Calculated properties

Formula, Symmetry, Method, Energy above the ground-state hull [meV atom⁻¹], Cohesive energy (E_coh) [eV/atom], Density of states at the Fermi level [per eV per atom], Unrenormalized Sommerfeld coefficient γ_0 [mJ/(mol K²)], Crystallographic density D_x [g cm⁻³], lab value
V3Rh, "Cmcm, No. 63", r²SCAN, 66, 5.16, 0.61, 5.72, 8.04, V3Rh (Pm-3n): Sommerfeld coefficient = 10.04 mJ/(mol K²)
ordered Mg0.25Zn0.75Zr, "P4/mmm, No. 123", r²SCAN, 49, 3.81, 0.23, 1.10, 6.36, -